Simulation summary

Q: What does LDA+SOC give for SrPd3Li2 (P6/mmm)?
A: The density of states within about 0.2 eV of the Fermi level is 0.285 states/eV per atom.

Task: estimate the DFT (r2SCAN) result for Ag2CrO2 (P-3m1).
Answer: volume 13 Å³/atom

Task: estimate the DFT (r2SCAN) result for Au5Zn2Al3 (P-1).
Answer: mean Bader basin volume (Au) 24.2 Å³, mean Bader basin volume (Zn) 13.2 Å³ and mean Bader basin volume (Al) 7.3 Å³

Task: estimate the hybrid DFT (HSE06) result for MnGa2Cl8 (C2/m).
Answer: calculated least direct gap 4.95 eV

Task: estimate the DFT (r2SCAN) result for Cu2FeSiS4 (Pmn21) (at 600 K).
Answer: cubic forces at classical thermal displacements percent of harmonic 29, four phonon percent of heat carrying phonons scattering 20 and tunnelling percent of conductivity 8

Q: What does DFT (PBEsol) give for D022 NbAl3 (I4/mmm) (-1% uniaxial strain along [100])?
A: The lowest optical phonon at the zone centre (negative if imaginary) is 174.4 cm⁻¹.

Q: What does hybrid DFT (HSE06) give for SrPtBi2 (Cmmm)?
A: The lowest optical phonon at the zone centre (negative if imaginary) is 58.93 cm⁻¹.

Task: estimate the hybrid DFT (HSE06) result for a Nb_Ti-Mg_Ti pair in anatase TiO2.
Answer: net spin moment (charge -1) 0 μB

Task: estimate the DFT (r2SCAN) result for YZr2Cu (Immm).
Answer: formation energy 0.0 eV/atom

Q: What does DFT (r2SCAN) give for the point defect Al_Ga (q = 0) (site 2 of 5) in ordered Ga0.875Al0.125Sb (Pmm2) (32-atom cell, from the pure elements)?
A: The formation energy is -0.1 eV.

Task: estimate the r²SCAN+U+rVV10 result for CoSb2O3I2 (P-1).
Answer: energy above hull 0.0 meV/atom, density 5.37 g/cm³ and formation energy with spin-orbit coupling -1.074 eV/atom

Q: What does r²SCAN shifted to the HSE06 gap give for LiTlMoO4 (Cm)?
A: The refractive index at 589 nm (at 16° from c) is 1.97, the refractive index at 589 nm (at 17° from a) is 1.98 and the refractive index at 589 nm (along b) is 1.98.

Task: estimate the DFT (r2SCAN) result for the 119Sn Mössbauer spectrum of La2MnSnO6 (R-3).
Answer: isomer shift against CaSnO3 or SnO2 (Sn) 0.20 mm/s, quadrupole splitting (Sn) -0.10 mm/s, field gradient Vzz (Sn) 1.24 ×10²¹ V/m² and field gradient's asymmetry (Sn) 0.01

Q: What does DFT (r2SCAN) give for SrCaPtAg (Amm2)?
A: The states at the Fermi level is 0.38 per eV per atom.

Task: estimate the DFT-LDA result for MnFeHfGe2 (I-4m2).
Answer: formation energy -0.3 eV/atom

Q: What does PET-MAD-S 1.6 (machine-learned potential) give for HfZrAuAg (P4mm)?
A: The lowest optical phonon at the zone centre (negative if imaginary) is 108.8 cm⁻¹.

Task: estimate the DFT (r2SCAN) result for CaPdAgSn (F-43m).
Answer: volume 20 Å³/atom

Q: What does SevenNet-0 (machine-learned potential) give for CdCuOS (P4/nmm) (+0.75% biaxial strain in the (100) plane)?
A: The lowest optical phonon at the zone centre (negative if imaginary) is 37.37 cm⁻¹.

Q: What does PET-OMAD-S (machine-learned potential) give for Ni2CuIn (P4/mmm)?
A: The volume is 13 Å³/atom.

Task: estimate the r²SCAN+rVV10 result for AgScSnTe3 (P21/m).
Answer: electron effective mass 0.44 m_e

Q: What does DFT (r2SCAN) give for Li2AuBi (F-43m)?
A: The states at the Fermi level is 0.099 per eV per atom.

Q: What does DFT (r2SCAN) give for CaMg2Zn2Ga2 (R-3m)?
A: The elastic constant (C11) is 142 GPa, the elastic constant (C12) is 31.3 GPa, the elastic constant (C13) is 18.8 GPa, the elastic constant (C33) is 84.9 GPa, the elastic constant (C44) is 36.3 GPa and the elastic constant (C14) is 3.1 GPa.

Task: estimate the r²SCAN+rVV10 result for RbLiYCl5 (C2/c).
Answer: hole mass (along b) 5.0 m_e, hole mass (at 3° from the normal to the bc plane) 5.7 m_e and hole mass (at 3° from c) 19 m_e

Task: estimate the hybrid DFT (HSE06) result for the Sc2Te3(010) surface (C2/c) (12.2 Å film).
Answer: surface electron affinity 4.1 eV

Q: What does DFT (r2SCAN) give for V6Cr5Ru (Immm)?
A: The nearest neighbours (V–Cr) is 2.52 Å and the nearest neighbours (V–Ru) is 2.57 Å.

Q: What does DFT (r2SCAN) give for Sr4CuIn3 (Pmm2)?
A: The resistivity times mean free path along worst axis is 146 ×10⁻¹⁶ Ω m².

Task: estimate the r²SCAN+rVV10 result for amorphous Si37Sb20Te43 (at.%) (remark: a learned potential made the glass).
Answer: harmonic heat capacity (500 K) 0.269 J/(g K) and harmonic heat capacity (600 K) 0.272 J/(g K)

Task: estimate the N12 result for B2NP (P3m1) (+2% biaxial strain in the (10-10) plane).
Answer: volume 9 Å³/atom

Task: estimate the DFT (r2SCAN) result for BaTh(PO4)2 (C2/c).
Answer: electrons per atom (filled shells, P 3p) 1.0, band centre from the valence band top (filled shells, P 3p) -4.72 eV, electrons per atom (filled shells, O 2p) 5.0 and band centre from the valence band top (filled shells, O 2p) -2.34 eV

Q: What does DFT (r2SCAN) give for the MgAl3GeN5(10-1) surface (P21)?
A: The surface energy is 2.2 J/m2.

Q: What does r²SCAN + SOC give for V2Mn3Ga (Cmmm)?
A: The spin magnetisation is 0.59 T.

Q: What does hybrid DFT (HSE06) give for high-temperature hexagonal BaAl2O4?
A: The lowest optical phonon at the zone centre (negative if imaginary) is 44.84 cm⁻¹.